DFT results

crystal, symmetry, system, functional, remark, result, measured
orthorhombic Ba2SiO4, Pnma, (011) surface, r2SCAN, -, surface energy per unit area 0.84 J m⁻², -
Cu2PdY8, No. 12, -, r2SCAN, -, K0 53 GPa, -
MgGa2TeSe6, C2/c, -, r2SCAN+rVV10, -, electron occupation of the 4p subshell per selenium atom 4.6; occupied Se 4p band center relative to the valence band maximum -2.48 eV, -
La2MgNi2, No. 127, -, r2SCAN, -, bulk resistivity at room temperature 68.0 uOhm cm, -
FeIrRuW, No. 47, -, r2SCAN, -, net magnetic moment μ 0.00 μB per atom, -
LaMg2Sr, No. 123, -, r2SCAN, -, electron occupation of the 5d subshell per lanthanum atom 2.9; centre of gravity of the occupied La 5d states with respect to the Fermi energy -1.07 eV; electron occupation of the 4f subshell per lanthanum atom 0.1; centre of gravity of the occupied La 4f states with respect to the Fermi energy -0.62 eV, -
AlBLi2Se4, No. 82, -, PBEsol, -, calculated energy gap 2.44 eV, -
AsPtS4, No. 12, -, r2SCAN+rVV10, -, vibrational Helmholtz free energy at 50 K 41 meV/atom; vibrational Helmholtz free energy at 100 K 38 meV/atom; vibrational Helmholtz free energy at 200 K 24 meV/atom; vibrational Helmholtz free energy at 298 K 1 meV/atom; vibrational Helmholtz free energy at 600 K -114 meV/atom; vibrational Helmholtz free energy at 1000 K -324 meV/atom, -
AgMgNaS4Sn, No. 82, +2.4% uniaxial strain along [001], r2SCAN, -, "lowest optical-branch frequency at the BZ center (negative for an imaginary mode) 50.47 cm-1; relative permittivity εr (electronic contribution, averaged over directions) 4.754; directionally averaged long-wavelength refractive index 2.180", -
AlScN2, C2/m, +1.5% biaxial strain in the (100) plane, PBEsol, -, "lowest optical-branch frequency at the BZ center (negative for an imaginary mode) 178.5 cm-1; relative permittivity εr (electronic contribution, averaged over directions) 8.274; directionally averaged long-wavelength refractive index 2.877", -
CsF4Lu, No. 63, -, r2SCAN, -, Lu quadrupolar coupling magnitude 1582 MHz; highest nuclear quadrupole resonance frequency of lutetium 339 MHz, -
Na3MoCl6 (sodium hexachloromolybdate(III)), No. 163, -, r2SCAN+U+rVV10, -, in-plane (ab) hole effective mass 5.8 m0; c-axis hole effective mass 4.7 m0, -
Ba2IrS6Sr, No. 225, -, PBEsol, -, ΔEf -1.12 eV/atom, -
B2Ca3N4, No. 58, -, r2SCAN, -, shear modulus μ 47.3 GPa; Young's modulus E 121 GPa; Poisson's ratio ν 0.28; ρ_calc 2.52 g/cm3; B 93.1 GPa; universal anisotropy 0.58, "B2Ca3N4 (β, cubic, Im-3m): density 2.511 g/cm³ (calculated from X-ray cell)"
LaPt3Sb, No. 107, "neutral Pt vacancy defect (9-fold site), 25-atom cell, from the pure elements", HSE06, doubtful: it includes the strain energy of another functional's geometry, formation enthalpy 2.00 eV, -
Tl(0001)/polar orthorhombic hafnia-structured ZrO2(110), -, -, r2SCAN+rVV10, -, separation between the metal and substrate slabs 2.56 Å, -
Cu4Sr3Zn7, No. 12, -, r2SCAN, -, electron occupation of the 3d subshell per copper atom 9.8; centre of gravity of the occupied Cu 3d states with respect to the Fermi energy -3.12 eV; electron occupation of the 3d subshell per zinc atom 10; centre of gravity of the occupied Zn 3d states with respect to the Fermi energy -7.46 eV, -
Cu2Ga2S3Te, No. 5, Te vacancy defect, HSE06, further charges may be stable, trap level Et − Ev (+2/0) 0.22 eV; trap depth Ec − Et (+2/0) 1.55 eV; trap level Et − Ev (0/−1) 1.41 eV; trap depth Ec − Et (0/−1) 0.36 eV; trap level Et − Ev (−1/−2) 1.54 eV; trap depth Ec − Et (−1/−2) 0.23 eV, -
HfN4Zr2, No. 63, -, HSE06, -, net magnetic moment μ 0.00 μB per atom, -
GaNiPdTi, No. 216, -, r2SCAN+rVV10, -, ΔEf -0.58 eV/atom, -
monoclinic hafnium dioxide, -, Mg–Li complex (Mg_Hf–Li_i), r2SCAN, the host may rearrange around Mg_Hf–Li_i(+1), "association energy (Mg_Hf[0] + Li_i[+1] → (Mg_Hf–Li_i)[+1], positive means attraction) 0.58 eV", -
Fm-3m ZrO2(111) on P42/mnm MgF2(100), -, -, r2SCAN+rVV10, -, interfacial work of separation 1.17 J m⁻²; closest atomic contact across the interface 1.98 Å; interfacial dipole -0.559 eV, -
C13H14Cl2SiZr, No. 2, -, r2SCAN+rVV10, -, shear modulus μ 7.5 GPa; Young's modulus E 18.9 GPa; Poisson's ratio ν 0.25; ρ_calc 1.80 g/cm3; B 12.1 GPa; universal anisotropy 1.0, -
MnAlCr2Se6, R3, -, r2SCAN, -, electron occupation of the 3d subshell per manganese atom 5.3; centre of gravity of the occupied Mn 3d states with respect to the Fermi energy -3.52 eV; electron occupation of the 3p subshell per aluminum atom 1.8; electron occupation of the 3d subshell per chromium atom 4.7; centre of gravity of the occupied Cr 3d states with respect to the Fermi energy -2.51 eV; electron occupation of the 4p subshell per selenium atom 4.6, -
Au3RhZn4, No. 123, -, r2SCAN, -, plasma frequency 6.77 eV; Fermi velocity vF (rms) 10.5 ×10⁵ m/s; product of electrical resistivity ρ and carrier mean free path λ 11.8 ×10⁻¹⁶ Ω m²; minimum plasma energy ħω_p 5.74 eV; maximum plasma frequency 7.24 eV; ρλ along the most favorable axis 10.2 ×10⁻¹⁶ Ω m², -
BaSi6N8O, Imm2, at 3 GPa, r2SCAN, -, "lowest optical-branch frequency at the BZ center (negative for an imaginary mode) 77.80 cm-1; relative permittivity εr (electronic contribution, averaged over directions) 3.973; directionally averaged long-wavelength refractive index 1.993", -
AlCo2Ge, No. 123, -, r2SCAN, -, ε2 at 0.5 eV excluding the intraband (Drude) term 16; ε2 at 0.75 eV excluding the intraband (Drude) term 12; ε2 at 1 eV excluding the intraband (Drude) term 9.5; ε2 at 1.25 eV excluding the intraband (Drude) term 8.6; ε2 at 1.5 eV excluding the intraband (Drude) term 9.6; ε2 at 2 eV excluding the intraband (Drude) term 12, -
Ca2In3Sc, No. 65, -, r2SCAN, -, DOS at the Fermi level 0.46 per eV per atom, -
Al2AsBi, No. 122, "(101) surface plane, terminated by a half-occupied layer of Bi, with Al beneath", r2SCAN+rVV10, -, mean surface excess energy per unit area 0.98 J m⁻²; occupied surface-state level above the bulk VBM 0.46 eV; surface LUMO depth below the bulk conduction band minimum 0.50 eV; average tensile surface stress (τ11 + τ22)/2 1.0 N/m, -
BaN4Pa2, No. 227, -, r2SCAN, -, ΔEf -1.74 eV/atom, -
Cd8SeTe7, No. 216, -, r2SCAN, -, Fröhlich coupling constant αh 0.74; Fröhlich coupling constant αe 0.31, -
La2SiO5 (lanthanum monosilicate), No. 15, -, r2SCAN, without LO-TO splitting, highest-frequency Γ mode without LO–TO splitting 946 cm-1, -